First-principles data

At the r²SCAN+rVV10 level, spinel HgCr2Se4 shows a cohesive energy (E_c) of 3.42 eV atom⁻¹.

At the r2SCAN meta-GGA level, C40 NbSi2 [P6222] shows a cohesive energy (E_c) of 5.78 eV atom⁻¹.

At the r2SCAN meta-GGA level, Ba2V4Te3O18 [C2/c] shows a cohesive energy (E_c) of 5.25 eV atom⁻¹.